First-principles data

crystal  space group  case  method  result
ordered Mg0.125Zn0.875O  #8  at 600 kelvin  r2SCAN  κL along a 12 W m-1 K-1; lattice contribution to the b-axis thermal conductivity 11 W m-1 K-1; κ_lat (c axis) 12 W m-1 K-1
BaZrTeO6  #163  at 600 kelvin  r2SCAN  lattice thermal conductivity κL 2.1 W m-1 K-1; isotopically pure lattice thermal conductivity 2.1 W m-1 K-1; lattice thermal conductivity of a polycrystal with 100 nm grains 1.8 W m-1 K-1; lattice thermal diffusivity (D_lat) 0.87 mm²/s; ρc_v 2.36 MJ/(m³ K); anharmonic linewidth/frequency (heat-capacity-weighted, %) 3.3
BaBi2Al4O12  #87  at 300 kelvin  r2SCAN  lattice thermal conductivity κL 5.3 W m-1 K-1; isotopically pure lattice thermal conductivity 5.4 W m-1 K-1; lattice thermal conductivity of a polycrystal with 100 nm grains 3.4 W m-1 K-1; lattice thermal diffusivity (D_lat) 2.1 mm²/s; ρc_v 2.50 MJ/(m³ K); anharmonic linewidth/frequency (heat-capacity-weighted, %) 1.2
ordered Mg0.25Zn0.75Te  #121  at 300 kelvin  r2SCAN+rVV10  κL along a 13 W m-1 K-1; lattice contribution to the b-axis thermal conductivity 13 W m-1 K-1; κ_lat (c axis) 13 W m-1 K-1
ZnPSeS2  #12  at 300 kelvin  r2SCAN+rVV10  κL along a 1.2 W m-1 K-1; lattice contribution to the b-axis thermal conductivity 1.5 W m-1 K-1; κ_lat (c axis) 0.97 W m-1 K-1
AgAuS4  #13  at 300 kelvin  r2SCAN  κL along a 2.2 W m-1 K-1; lattice contribution to the b-axis thermal conductivity 1.1 W m-1 K-1; κ_lat (c axis) 3.1 W m-1 K-1
CdI2-type NiO2  -  at 600 kelvin  r2SCAN+U+rVV10  lattice thermal conductivity κL 120 W m-1 K-1; isotopically pure lattice thermal conductivity 130 W m-1 K-1; lattice thermal conductivity of a polycrystal with 100 nm grains 67 W m-1 K-1; lattice thermal diffusivity (D_lat) 31 mm²/s; ρc_v 3.81 MJ/(m³ K); anharmonic linewidth/frequency (heat-capacity-weighted, %) 0.47
La2MgNiO6  #148  at 300 kelvin  r2SCAN+U  κL along a 2.7 W m-1 K-1; lattice contribution to the b-axis thermal conductivity 2.7 W m-1 K-1; κ_lat (c axis) 3.4 W m-1 K-1
chalcopyrite MgSnP2  -  at 300 kelvin  r2SCAN  lattice thermal conductivity κL 19 W m-1 K-1; isotopically pure lattice thermal conductivity 21 W m-1 K-1; lattice thermal conductivity of a polycrystal with 100 nm grains 6.8 W m-1 K-1; lattice thermal diffusivity (D_lat) 13 mm²/s; ρc_v 1.47 MJ/(m³ K); anharmonic linewidth/frequency (heat-capacity-weighted, %) 0.72
KNaPrNbO5  #129  at 300 kelvin  r2SCAN  lattice thermal conductivity κL 3.0 W m-1 K-1; isotopically pure lattice thermal conductivity 3.0 W m-1 K-1; lattice thermal conductivity of a polycrystal with 100 nm grains 2.2 W m-1 K-1; lattice thermal diffusivity (D_lat) 1.3 mm²/s; ρc_v 2.20 MJ/(m³ K); anharmonic linewidth/frequency (heat-capacity-weighted, %) 4.0
Zn2MnO3  #9  at 300 kelvin  r2SCAN+U  lattice thermal conductivity κL 26 W m-1 K-1; isotopically pure lattice thermal conductivity 27 W m-1 K-1; lattice thermal conductivity of a polycrystal with 100 nm grains 14 W m-1 K-1; lattice thermal diffusivity (D_lat) 9.6 mm²/s; ρc_v 2.72 MJ/(m³ K); anharmonic linewidth/frequency (heat-capacity-weighted, %) 0.84
VP2O7  #43  at 300 kelvin  r2SCAN+U  κL along a 3.0 W m-1 K-1; lattice contribution to the b-axis thermal conductivity 3.0 W m-1 K-1; κ_lat (c axis) 2.6 W m-1 K-1
ZnMnWO6  #102  at 300 kelvin  r2SCAN+U  κL along a 7.7 W m-1 K-1; lattice contribution to the b-axis thermal conductivity 7.7 W m-1 K-1; κ_lat (c axis) 6.2 W m-1 K-1
PdSiSe3  C2/m  at 300 K  r2SCAN+rVV10  κL along a 1.0 W m-1 K-1; lattice contribution to the b-axis thermal conductivity 24 W m-1 K-1; κ_lat (c axis) 1.2 W m-1 K-1
α-CoI2  #164  at 300 kelvin  r2SCAN+U+rVV10  κL along a 2.9 W m-1 K-1; lattice contribution to the b-axis thermal conductivity 2.9 W m-1 K-1; κ_lat (c axis) 0.63 W m-1 K-1
SrY2S4  #62  at 300 kelvin  r2SCAN  lattice thermal conductivity κL 2.5 W m-1 K-1; isotopically pure lattice thermal conductivity 2.5 W m-1 K-1; lattice thermal conductivity of a polycrystal with 100 nm grains 1.8 W m-1 K-1; lattice thermal diffusivity (D_lat) 1.6 mm²/s; ρc_v 1.56 MJ/(m³ K); anharmonic linewidth/frequency (heat-capacity-weighted, %) 1.9